1. Sc5Se6(131) (C2/m), Sc5Se6 termination above Sc5Se6: r2SCAN outer atoms move out from slab middle (Sc) -0.22 Å
2. ErCuIn (P-62m), (10-10) surface, ending in half a plane of ErCuIn over In: r2SCAN outer atoms move out from slab middle (Cu) -0.22 Å, outer atoms move out from slab middle (Er) -0.28 Å, outer atoms move out from slab middle (In) 0.14 Å
3. B2 ZnYb(110), ZnYb termination above ZnYb: r2SCAN outer atoms move out from slab middle (Zn) -0.15 Å, outer atoms move out from slab middle (Yb) 0.03 Å
4. Bi3In3Sr2(001) (Pmmm), half a plane of InBi termination above In: r2SCAN+rVV10 outer atoms move out from slab middle (In) -0.25 Å, outer atoms move out from slab middle (Bi) 0.70 Å